Computed values

Calculations on rhombohedral Tl3WF7 (thallium tungsten fluoride) (space group R3m) with r2SCAN+U yield an effective density of states at the valence band edge at 300 K of 6.1e+19 cm⁻³, an energy separation to the next valence band of the same spin of 0.00 eV and a separation of the valence-band edges of the two spin channels of 1.98 eV.